1. Li3Zn (I4/mmm): DFT (LDA) conventional cell volume 118.1 Å³, number of formula units Z 2
2. AgLiTa2O6 (Cmmm): SevenNet-0 (machine-learned potential) cell volume V 242.6 Å³, number of atoms in the cell 20
3. DySI (Pmmn): DFT (r2SCAN) volume of the conventional unit cell 215.5 Å³, number of atoms in the cell 6
4. SrMgIn2Zn2 (P-3m1): DFT (r2SCAN) unit cell volume (Z = 1) 142.2 Å³
5. ordered Sn2.5Si0.5N4 (R-3m): DFT-PBEsol unit-cell volume (hexagonal axes) 516.4 Å³, number of atoms in the cell 42
6. Ga5N2P2As (R3m): r2SCAN+SOC unit cell volume (hexagonal axes, 30 atoms) 509.2 Å³
7. YNi2B2C (I4/mmm): DFT-PBEsol cell volume (12 atoms) 126.7 Å³
8. Ru3Pt (Pmm2): DFT-PBEsol unit-cell volume 54.89 Å³, number of atoms in the cell 4
9. ordered Sr0.75Ca1.25Bi (P4mm): DFT (r2SCAN) cell volume (12 atoms) 425.0 Å³, volume per atom 35.42 Å³
10. Mg4In15Sn (P4/mmm): DFT (r2SCAN) cell volume V 495.6 Å³, number of atoms in the cell 20, volume per atom 24.78 Å³
11. Ga8TiGe3Br32 (C2/m): rev-vdW-DF2 cell volume 2808 Å³, number of atoms in the cell 88, volume per atom 31.91 Å³
12. SrO2 (Immm): DFT-PBEsol volume of the conventional unit cell (Z = 2) 89.97 Å³